{"formula": "MgLi2SnSe4", "sg": "I-4, No. 82", "xc": "HSE06", "volume of the unit cell (Z = 2) [Å³]": 413.5}
{"formula": "CrNbO4", "sg": "I-4m2", "xc": "PBE", "volume of the unit cell (Z = 2) [Å³]": 146.5}
{"formula": "CaNiSi3", "sg": "Cmmm", "xc": "PBEsol", "volume of the unit cell (Z = 4) [Å³]": 327.3}
{"formula": "SrPdTl2", "sg": "Cmcm, No. 63", "xc": "r2SCAN", "volume of the unit cell (Z = 4) [Å³]": 413.8}
{"formula": "Mo2NiCo", "sg": "P4/mmm, No. 123", "xc": "r2SCAN", "remark": "doubtful", "volume of the unit cell (Z = 1) [Å³]": 51.24}
{"formula": "Ba2Au6Ga", "sg": "P-3m1, No. 164", "xc": "r2SCAN", "volume of the unit cell (9 atoms) [Å³]": 211.1, "volume per atom [Å³]": 23.46}
{"formula": "Ag2Pd2SbAs", "sg": "P4mm, No. 99", "xc": "HSE06", "volume of the unit cell [Å³]": 108.5, "number of formula units Z": 1}
{"formula": "KAgTe", "sg": "P4/nmm, No. 129", "xc": "PBEsol", "volume of the unit cell (Z = 2) [Å³]": 175.5}
{"formula": "Si4Se3", "sg": "Pmmn, No. 59", "xc": "r2SCAN", "volume of the unit cell [Å³]": 347.9, "number of formula units Z": 2}
{"formula": "Li6F5Br", "sg": "P2/m, No. 10", "xc": "PBE", "volume of the unit cell [Å³]": 136.0, "number of formula units Z": 1}
{"formula": "In2B3P5", "sg": "Imm2, No. 44", "xc": "r2SCAN", "volume of the unit cell (Z = 2) [Å³]": 323.4}
{"formula": "ScInN2", "sg": "C2/m", "xc": "PBEsol", "volume of the unit cell [Å³]": 283.9, "number of formula units Z": 6}
{"formula": "Zr3Ni5Pd4", "sg": "C2/m, No. 12", "xc": "r2SCAN", "volume of the unit cell (24 atoms) [Å³]": 343.9}
{"formula": "Ti6In2O", "sg": "P-3m1, No. 164", "xc": "MACE-MPA-0 (machine-learned potential)", "volume of the unit cell (9 atoms) [Å³]": 147.2}
{"formula": "B1 PbTe", "xc": "revPBE", "volume of the unit cell (8 atoms) [Å³]": 289.4}
{"formula": "Mg2CdZn3O6", "sg": "R3, No. 146", "xc": "r2SCAN", "volume of the unit cell (hexagonal axes) [Å³]": 448.0, "number of formula units Z": 3}